| compound | space group | system | method | MLIP work of adhesion to MgO(001) (MLIP-relaxed structure, no DFT relaxation) [J/m²] | wetting ratio Wad/2γ with MgO(001) (ML potential at its own optimized geometry, not DFT-optimized) |
|---|---|---|---|---|---|
| Zr6Sn2O | P4/mnc | partner: MgO(001), face: (0 0 1) | a learned potential, on a structure that it relaxed and DFT didn't | 2.01 | 0.59 |